First-principles data

Ge4TeSe3 in R3m, Te vacancy, in the growth that favours it most
functional: r2SCAN+rVV10 with HSE06 band edges
remark: further charges may be stable
defect formation energy with E_F halfway between the VBM and CBM: 1.70 eV

Hf3Ni4Bi4 in I-42m, Sb on Bi's site, site 4e at 0 0 0.27, in the growth that favours it most
functional: r2SCAN with HSE06 band edges
defect formation energy with E_F halfway between the VBM and CBM: -0.06 eV

SiAs4Se8 in F-43m, Al_Si defect, optimal growth conditions for forming the defect
functional: r2SCAN+rVV10 with HSE06 band edges
defect formation energy with E_F halfway between the VBM and CBM: -0.08 eV

bismuth selenide (Bi2Se3) in C2/m, Bi_Se defect, most favourable growth environment for this defect, position 4i, (x, y, z) = (0.43, 0, 0.14)
functional: r2SCAN+rVV10 with HSE06 band edges
defect formation energy with E_F halfway between the VBM and CBM: 0.65 eV

Zr3Sn2Se8 in C2/m, Zr on Sn's site, in the growth that favours it most
functional: r2SCAN+rVV10 with HSE06 band edges
remark: further charges may be stable
defect formation energy with E_F halfway between the VBM and CBM: 0.52 eV

perovskite BiInO3 in Pna21, V_O defect, 4a site, fractional coordinates 0.17, 0.16, 0.23, growth limit where the defect forms most readily
functional: r2SCAN with HSE06 band edges
remark: further charges may be stable
defect formation energy with E_F halfway between the VBM and CBM: 1.64 eV

Nb2P4O15 in P21, Li_i defect, optimal growth conditions for forming the defect
functional: r2SCAN with HSE06 band edges
defect formation energy with E_F halfway between the VBM and CBM: 0.01 eV

wadeite (K2ZrSi3O9), Tm on K's site, in the growth that favours it most
functional: r2SCAN with HSE06 band edges
remark: further charges may be stable
defect formation energy with E_F halfway between the VBM and CBM: 0.72 eV